{"formula": "CdBi2PbO6", "sg": "R3", "xc": "PBEsol", "low-frequency dielectric constant": 33.1}